According to DFT-LDA, COSe (R3m, #160) (+4.5% biaxial (10-10) strain at constant perpendicular cell length) has a lowest optical phonon at the zone centre (negative if imaginary) of 84.13 cm⁻¹.

According to r²SCAN+rVV10, P63/mmc Re(0001) covered by Pm-3m ScAl3(111) has a work of separation of 3.96 J/m², a shortest distance across of 2.52 Å and a contact potential of -0.72 eV.